First-principles data

HfIr3 in Pm-3m by LDA => unit-cell volume (4 atoms) 58.98 Å³
tetragonal ZrCrPt6 in P4/mmm, No. 123 by r²SCAN => unit-cell volume 124.8 Å³, number of atoms in the cell 8
Hf2IrPtCu2Al2 in Fmm2 by r²SCAN => unit-cell volume (64 atoms) 994.0 Å³
1T-HfSe2 in P-3m1, No. 164 by LDA => unit-cell volume (Z = 1) 69.69 Å³, volume per atom 23.23 Å³
cubic Ba2AmSnO6 in Fm-3m, No. 225 by r²SCAN => unit-cell volume (40 atoms) 620.8 Å³
RuNbN in P3m1 by MACE-MPA-0 (machine-learned potential) (remark: doubtful: it relaxed to a cell whose proportions differ from the given one's by over 8%) => unit-cell volume 37.04 Å³, number of atoms in the cell 3
hexagonal GeSb4Te7 in P-3m1, No. 164 by optB86b-vdW => unit-cell volume 378.0 Å³, number of atoms in the cell 12, volume per atom 31.50 Å³
CsCl-type ScAl by rVV10 => unit-cell volume 38.26 Å³, number of formula units Z 1
RuTaO5 in C2 by r2SCAN+rVV10 => unit-cell volume 1558 Å³, number of formula units Z 20
FeNi2 in I4/mmm by MACE-MPA-0 (machine-learned potential) => unit-cell volume 67.74 Å³, number of formula units Z 2
tetragonal MnSn2 in I4/mcm, No. 140 by GGA-PBEsol => unit-cell volume (12 atoms) 224.5 Å³, volume per atom 18.71 Å³
monoclinic C4H10N4O2 in C2/c, No. 15 by r2SCAN+rVV10 => unit-cell volume (80 atoms) 661.6 Å³